First-principles data

tetragonal Co<sub>8</sub>Ti [I4/mmm, #139] by r2SCAN (remark: metallic, and in good metals electrons carry most of the heat) => bulk over shear modulus 2.26, longitudinal sound speed 6.03 km/s, transverse sound speed 3.18 km/s, mean sound speed 3.56 km/s, Debye temperature 472 K, minimum lattice thermal conductivity 1.4 W/(m K)